DFT results

## BaSiCl6 [Fm-3m]
PET-MAD-S 1.6 (machine-learned potential) results
volume of the unit cell (Z = 4): 1154 Å³
volume per atom: 36.08 Å³

## AlSiP [R3m]
SevenNet-0 (machine-learned potential) results
volume of the unit cell (hexagonal axes): 375.7 Å³
number of formula units Z: 6

## Pu(HF2)F3 [C2/c]
r²SCAN+rVV10 results
volume of the unit cell (28 atoms): 387.5 Å³

## TiO₂ [P3₂21]
PBE+U results
volume of the unit cell (9 atoms): 184.3 Å³